Calculated properties

Within r²SCAN+rVV10 with HSE06 band edges, V_Cd in monoclinic CdC₄N₂H₄Cl₂ (C2/m, No. 12) (in equilibrium with the phases into which the crystal would decompose) (remark: further charges may be stable) is found to have a formation energy with Fermi level at valence band top (charge +2) of 4.06 eV, a formation energy with Fermi level at valence band top (charge +1) of 4.43 eV, a formation energy with Fermi level at valence band top (charge 0) of 5.49 eV, a formation energy with Fermi level at valence band top (charge -1) of 6.80 eV and a formation energy with Fermi level at valence band top (charge -2) of 8.61 eV.
Within r²SCAN+rVV10 with HSE06 band edges, Mg vacancy in La2MgZnTe5 (Cmc21) (in the growth that favours it most) (remark: further charges may be stable) is found to have a formation energy with Fermi level at valence band top (charge +2) of 1.60 eV, a formation energy with Fermi level at valence band top (charge +1) of 1.81 eV, a formation energy with Fermi level at valence band top (charge 0) of 1.76 eV, a formation energy with Fermi level at valence band top (charge -1) of 2.02 eV and a formation energy with Fermi level at valence band top (charge -2) of 2.19 eV.
Se_Hg in cubic Hg₃Se₂Cl₂ (I2₁3, No. 199) (in the growth that favours it most) was studied in r²SCAN+rVV10 with HSE06 band edges (remark: further charges may be stable), where its formation energy with Fermi level at valence band top (charge +2) equals -0.79 eV, its formation energy with Fermi level at valence band top (charge +1) equals 0.18 eV, its formation energy with Fermi level at valence band top (charge 0) equals 1.44 eV, its formation energy with Fermi level at valence band top (charge -1) equals 3.46 eV and its formation energy with Fermi level at valence band top (charge -2) equals 5.41 eV.
Within r²SCAN with HSE06 band edges, P vacancy in NaP (P212121) (site 4a at 0.15 0.18 0.12, in the growth that favours it most) is found to have a formation energy with Fermi level at valence band top (charge +1) of 0.30 eV.
Within r²SCAN with HSE06 band edges, Zn vacancy in BaZnAsF (P4/nmm) (in the growth that favours it most) is found to have a formation energy with Fermi level at valence band top (charge +2) of 2.04 eV, a formation energy with Fermi level at valence band top (charge 0) of 1.78 eV, a formation energy with Fermi level at valence band top (charge -1) of 1.86 eV and a formation energy with Fermi level at valence band top (charge -2) of 2.01 eV.
Within r²SCAN with HSE06 band edges, Si on Al's site in Al7BN8 (Cm) (site 2a at 0.52 0 0.0, in the growth that favours it most) is found to have a formation energy with Fermi level at valence band top (charge +1) of -3.19 eV.
Within r²SCAN with HSE06 band edges, V_O in orthorhombic BaAgP₃O₉ (P2₁2₁2₁, No. 19) (site 4a at 0.19 0.7 0.13, in the growth that favours it most) (remark: further charges may be stable) is found to have a formation energy with Fermi level at valence band top (charge 0) of 2.20 eV.
V_Sb in monoclinic MgTa₂Ir₃Sb₃ (Cc, No. 9) (site 4a at 0.24 0.08 0.76, in the growth that favours it most) was studied in r²SCAN with HSE06 band edges (remark: further charges may be stable), where its formation energy with Fermi level at valence band top (charge +1) equals 4.23 eV, its formation energy with Fermi level at valence band top (charge 0) equals 4.43 eV, its formation energy with Fermi level at valence band top (charge -1) equals 4.82 eV, its formation energy with Fermi level at valence band top (charge -2) equals 5.79 eV and its formation energy with Fermi level at valence band top (charge -3) equals 6.93 eV.
Within r²SCAN with HSE06 band edges, Pd_Ca in orthorhombic CaPdP₂O₇ (Imma, No. 74) (in the growth that favours it most) (remark: further charges may be stable) is found to have a formation energy with Fermi level at valence band top (charge 0) of 0.45 eV and a formation energy with Fermi level at valence band top (charge -1) of 1.91 eV.
Within r²SCAN with HSE06 band edges, Re_Si in β-SiC (in the growth that favours it most) is found to have a formation energy with Fermi level at valence band top (charge +1) of 2.42 eV, a formation energy with Fermi level at valence band top (charge 0) of 4.65 eV and a formation energy with Fermi level at valence band top (charge -1) of 7.41 eV.
Within r²SCAN+rVV10 with HSE06 band edges, Cu on Mg's site in MgTe (F-43m) (in the growth that favours it most) is found to have a formation energy with Fermi level at valence band top (charge +1) of 0.80 eV, a formation energy with Fermi level at valence band top (charge 0) of 1.01 eV and a formation energy with Fermi level at valence band top (charge -1) of 2.09 eV.
Within r²SCAN+rVV10 with HSE06 band edges, Li_Cd in monoclinic CuCdAlTe₃ (Cm, No. 8) (in the growth that favours it most) is found to have a formation energy with Fermi level at valence band top (charge 0) of 0.42 eV and a formation energy with Fermi level at valence band top (charge -1) of 0.57 eV.